* B2GaRh2 (space group No. 139): DFT (PBEsol) formation energy -0.39 eV/atom
* MgCu2Zn2O5 (space group R3m): DFT (PBEsol) formation energy -1.25 eV/atom
* La3Y7 (space group C2/m): r2SCAN meta-GGA formation energy 0.06 eV/atom
* PtSe (space group No. 166): r2SCAN+rVV10 formation energy -0.32 eV/atom
* SnTa2S2Se4 (space group P3m1): TM (remark: doubtful: it includes the strain energy of another functional's geometry) formation energy -0.66 eV/atom
* In5Sr6 (space group No. 71): r2SCAN meta-GGA formation energy -0.49 eV/atom
* F3Li2MgNbO2 (space group No. 44): r2SCAN meta-GGA formation energy -3.11 eV/atom
* Ce6NO5 (space group No. 12): r2SCAN meta-GGA formation energy -2.88 eV/atom